We ran r²SCAN with HSE06 band edges on a Zr2Ni contact to β-Ga2O3(100) (remark: this method failed its lab check) and found that its electron Schottky barrier is 0.18 eV and its hole Schottky barrier is 4.00 eV.
When a Ta contact to BAs(110) is calculated with r²SCAN with HSE06 band edges (remark: this method failed a lab check: a barrier's change between two contacts on one III–V crystal; this method failed a lab check: a barrier's change between two nitrides or other such compounds on Si or Ge), the electron Schottky barrier is 1.02 eV and the hole Schottky barrier is 0.742 eV.
We ran r²SCAN with hybrid band edges on the interface between a-Nd0.7Ti0.3O1.65 and GaN (remark: a learned potential made the glass; this method failed a lab check: barrier for electrons; 4f levels left out) and found that its ΔEc (Nd0.7Ti0.3O1.65 minus GaN) is 1.588 eV.
We ran r²SCAN with HSE06 band edges on an ErSi contact to InP(110) (remark: this method failed a lab check: a barrier's change between two contacts on one III–V crystal; this method failed a lab check: a barrier's change between two nitrides or other such compounds on Si or Ge; 4f levels left out) and found that its electron Schottky barrier is 0.20 eV and its hole Schottky barrier is 1.14 eV.
When an orthorhombic Ag3Sn(100)/cubic AlP(110) stack is calculated with r²SCAN+rVV10 with HSE06 band edges (remark: this method failed a lab check: a barrier's change between two metals on one substrate), the electron Schottky barrier is 0.87 eV and the hole Schottky barrier is 1.40 eV.
When a bcc Nb(100)/tetragonal SnO(001) stack is calculated with r²SCAN+rVV10 with HSE06 band edges (remark: this method failed a lab check: a barrier's change between two metals on one substrate), the electron Schottky barrier is -0.148 eV and the hole Schottky barrier is 0.390 eV.
When a VNi3 contact to GaAs(110) is calculated with r²SCAN with HSE06 band edges (remark: this method failed its lab check), the electron Schottky barrier is 0.63 eV and the hole Schottky barrier is 0.59 eV.
We ran r²SCAN+rVV10 with HSE06 band edges on a hexagonal Cr2AlC(10-10)/chalcopyrite ZnSnSb2(110) stack (remark: this method failed a lab check: a barrier's change between two metals on one substrate) and found that its electron Schottky barrier is 0.266 eV and its hole Schottky barrier is 0.0961 eV.
We ran r²SCAN with HSE06 band edges on a ZrSi contact to Si(111) (remark: this method failed its lab check) and found that its electron Schottky barrier is 0.26 eV and its hole Schottky barrier is 0.85 eV.
We ran r²SCAN with HSE06 band edges on ZrCr2 on H-terminated diamond(001) (remark: this method failed its lab check) and found that its electron Schottky barrier is 3.49 eV and its hole Schottky barrier is 1.80 eV.
When Au/β-Ga2O3 junction, Au(001) on β-Ga2O3(100), with N_O at the interface (2.83×10¹⁴ per cm²) is calculated with r²SCAN (remark: an idealized interface; this method failed its lab check on Si and Ge), the n-type SBH is 0.67 eV and the hole Schottky barrier height is 2.36 eV.
We ran HSE on interfacial bismuth impurity on silicon lattice sites, Y3Si5(0001) on Si(111) (1.3×10¹⁴ per cm²) (remark: a lone dopant may differ; an idealized interface; the same calculation in r2SCAN failed its lab check) and found that its n-type SBH is 0.07 eV and its hole Schottky barrier height is 1.08 eV.